Simulation summary

r²SCAN run on Y5NiZn4 in P4/mmm finished: plasma energy ħω_p = 3.67 eV, square root of the mean-square Fermi velocity = 3.78 ×10⁵ m/s, resistivity–mean free path product (ρλ) = 15.0 ×10⁻¹⁶ Ω m², plasma frequency along the direction where it is lowest = 3.10 eV, largest principal plasma frequency = 3.93 eV, resistivity–mean free path product along the best axis = 13.4 ×10⁻¹⁶ Ω m²
r²SCAN run on Zr3Ru4Sb in R-3m finished: plasma energy ħω_p = 2.46 eV, square root of the mean-square Fermi velocity = 2.57 ×10⁵ m/s, resistivity–mean free path product (ρλ) = 24.8 ×10⁻¹⁶ Ω m², plasma frequency along the direction where it is lowest = 2.44 eV, largest principal plasma frequency = 2.49 eV, resistivity–mean free path product along the best axis = 22.3 ×10⁻¹⁶ Ω m²